Compound & Space group & Theory & Result \\
\hline
CdRhSr & Pnma, #62 & r²SCAN & unit cell volume (12 atoms) 281.8 Å³; volume per atom 23.48 Å³ \\
TiZnAg$_{15}$P$_{15}$N$_{32}$ & I-4, #82 & r²SCANh & unit cell volume 1414 Å³; number of atoms in the cell 128; volume per atom 11.05 Å³ \\
Tm3Ni6Zn2 & Im-3m & r²SCAN & unit cell volume (Z = 4) 667.0 Å³ \\
TiAlGdO$_{5}$ & Pbam, #55 & r²SCAN+U & unit cell volume 357.8 Å³; number of atoms in the cell 32 \\
Mg2Pd5Hg2Zn & P4/mmm & r²SCAN & unit cell volume 160.2 Å³; number of formula units Z 1 \\
Sn$_{2}$Ir$_{2}$Ba & I4/mmm, #139 & r²SCAN & unit cell volume 240.6 Å³; number of atoms in the cell 10 \\
Ga$_{4}$Co$_{4}$Fe$_{4}$NbTa$_{3}$ & P-43m, #215 & PET-OMat-S (machine-learned potential) & unit cell volume 208.8 Å³; number of formula units Z 1; volume per atom 13.05 Å³ \\
TaO$_{2}$F (tantalum dioxyfluoride) & P4$_{2}$/mmc, #131 & PET-MAD-S 1.6 (machine-learned potential) & unit cell volume 119.8 Å³; number of atoms in the cell 8 \\
Au2ZrP2 & P-3m1 & WC & unit cell volume (5 atoms) 90.19 Å³ \\
InScYN$_{3}$ & P3m1, #156 & AM05 & unit cell volume 76.72 Å³; number of atoms in the cell 6; volume per atom 12.79 Å³ \\
Al$_{2}$TlZr & P4/mmm, #123 & HSE06 & unit cell volume 77.17 Å³; number of atoms in the cell 4 \\
BaSrPbSnO6 & P3m1 & PBE+U & unit cell volume 186.4 Å³; number of atoms in the cell 10; volume per atom 18.64 Å³ \\